Computed values

At the rev-vdW-DF2 level, ordered Hf<sub>1.5</sub>Zr<sub>1.5</sub>TaN [Fmmm] shows an average volume per atom of 17.7 Å^3/atom.

According to r2SCAN+rVV10, K<sub>2</sub>UAs<sub>2</sub>Se<sub>6</sub> [P-1] has an average volume per atom of 30.5 Å^3/atom.